Calculated properties

crystal; symmetry; theory; volume [Å³/atom]
LaSi2Ge2; P-3m1; GGA-PBEsol; 21.1